Computed values

We ran PBEsol+D3 on Sr4Zn2SbAsBi2 (Cm) (remark: doubtful: it includes the strain energy of another functional's geometry) and found that its E_mix (ref. Sr₂ZnAsBi and Sr₂ZnSbBi, both Cmc21) is 12.83 meV per atom.